Calculations on interstitial O in InAlO3 (space group P63/mmc) with HSE06 (remark: further charges may be stable) yield a transition level (0/2-) above Ev of 2.63 eV and a transition level (0/2-) below Ec of 1.42 eV.
With r2SCAN, we obtain for the (10-10) surface of SrGa2 (space group P6/mmm) (ending in half a plane of Sr over Ga) a mean of the two principal surface stresses (tension positive) of -0.2 N/m.
Calculations on Ca2YIn2 (space group Pnma) with r2SCAN yield a mean Bader basin volume V_Bader of Ca of 16.7 Å3, a mean Bader basin volume V_Bader of Y of 20.6 Å3 and a mean Bader basin volume V_Bader of In of 45.8 Å3.
With r²SCAN+rVV10, we obtain for Zr₃AlN(001) deposited on AuSn₄(001) an ideal work of separation (W_sep) of 2.45 J/m2, a smallest cross-interface atomic separation of 2.66 Å and a contact potential difference (CPD) of -0.441 eV.
With r2SCAN, we obtain for bismuth vanadium oxide (Bi₄V₂O₁₁) (space group Cm, monoclinic) a stiffness coefficient c11 of 95.1 GPa, a stiffness coefficient c12 of 43.7 GPa, a stiffness coefficient c13 of 27.2 GPa, a stiffness coefficient c22 of 83.6 GPa, a stiffness coefficient c23 of 37.1 GPa and a stiffness coefficient c33 of 93.3 GPa.
With r²SCAN+U, we obtain for Mn₃Sn₂VP₆O₂₄ (space group R3, rhombohedral) a hole effective density of states (Nv) at room temperature of 2.2e+20 cm^-3, a VB1–VB2 splitting in the spin channel of the VBM of 0.21 eV and an energy spacing ΔE between the α- and β-spin valence-band tops of 0.77 eV.
Calculations on ordered Hf₀.₅Ti₀.₅CoW (space group Imm2, orthorhombic) with PBEsol yield a lowest zone-center optical phonon frequency (negative if imaginary) of 62.49 1/cm.
With r²SCAN+U, we obtain for copper cobalt palladium oxide (CuCoPdO₄) (space group Imma, orthorhombic) a ∂Eg/∂p of 4.9 meV/GPa, a calculated V(dE_g/dV) of -0.95 eV, a calculated volume deformation potential of the minimum direct band gap of -1.50 eV and a bulk modulus under hydrostatic loading of 194 GPa.
With r²SCAN+rVV10 shifted to the HSE06 gap, we obtain for cesium rubidium cadmium phosphide (Cs₂Rb₂CdP₂) (space group R3̄m, rhombohedral) a calculated absorption onset relative to the band gap of 0.86 eV, a direct absorption edge (α = 10 μm⁻¹) of 2.63 eV, a direct optical absorption coefficient α at λ = 589 nm of 0.35 per μm and an ideal solar cell efficiency for a 0.5 μm thick absorber with direct absorption only of 11.7 %.
With r2SCAN, we obtain for intermetallic LaCu₂In₂ (space group I4/mmm, tetragonal) a shear modulus G of 35.5 GPa, an E-modulus of 92.7 GPa, a Poisson's ratio ν of 0.31, a volumetric mass density of 7.71 g/cm^3, a bulk modulus under hydrostatic loading of 80.0 GPa and an A^U of 0.45.
Calculations on CsGdBeS3 (space group Cmcm) with r²SCAN+rVV10 yield an AFM ordering temperature (TN) of 4.1 K, a mean-field ordering temperature of 10 K, a Curie–Weiss θ of -9.7 K, a bandwidth of spin-wave excitations of 0.74 meV and a spin-wave velocity along the fastest direction of 0.43 km s⁻¹.
With HSE06, we obtain for a (314̄2) slab of high-temperature Ba₃YB₃O₉ (outermost layer Ba (out of Ba₃B₃O₄), subsurface O, half a plane of O, half a plane of O, Ba₂B₃O₄ (out of Ba₃B₃O₄) and O, from the bulk band edges) a surface electron affinity χ of -0.74 eV.
Calculations on the 99Ru Mössbauer parameters of ruthenium metal (space group P6₃/mmc, hexagonal) with r2SCAN yield an average isomer shift relative to Ru metal of 0.04 mm/s.
With r²SCAN+rVV10, we obtain for Fe₃Si(111) deposited on Ga₂Te₅(100) a smallest cross-interface atomic separation of 2.40 Å and an interfacial dipole of -1.02 eV.
Calculations on Li_{Ti} in lithium hexatitanate (space group C2/m, monoclinic) (Wyckoff position 4i (0.23, 0, 0.77), at the chemical potential limit that most favours the defect) with r²SCAN with HSE06 band edges yield a defect formation energy ΔHD,q (q = +2, EF = EV) of 1.69 eV, a defect formation energy ΔHD,q (q = 0, EF = EV) of 3.64 eV, a defect formation energy ΔHD,q (q = -2, EF = EV) of 7.50 eV and a defect formation energy ΔHD,q (q = -3, EF = EV) of 9.03 eV.
Calculations on titanium(II) sulfide (space group P6̄m2, hexagonal) (for T = 600 K) with r2SCAN (remark: metallic, and in good metals electrons carry most of the heat; the lattice part leaves out scattering by electrons, so may be too high) yield a lattice thermal conductivity κL in the a direction of 25 W/m-K, a lattice thermal conductivity along the b axis of 25 W/m-K and a lattice thermal conductivity along the c axis of 42 W/m-K.